Computed values

| compound | symmetry | functional | result |
|---|---|---|---|
| orthorhombic Nb₂RhIr₅ | Pbam | r2SCAN | unit cell volume 236.2 Å³; number of formula units Z 2 |
| monoclinic ordered Zr₀.₅Ti₀.₅O₂ | Cm | rigid-ion Morse (force field) | volume of the unit cell (24 atoms) 329.4 Å³; volume per atom 13.72 Å³ |